{"compound": "TbCo2Si2", "space_group": "I4/mmm", "method": "DFT-r2SCAN", "a-axis resistivity at 300 K [micro-ohm cm]": 18, "electrical resistivity along the c axis at 300 K [micro-ohm cm]": 8.5}
{"compound": "Ti2Ge3Si", "space_group": "C2221", "method": "DFT-r2SCAN", "a-axis resistivity at 300 K [micro-ohm cm]": 13, "b-axis resistivity at 300 K [micro-ohm cm]": 15, "electrical resistivity along the c axis at 300 K [micro-ohm cm]": 14}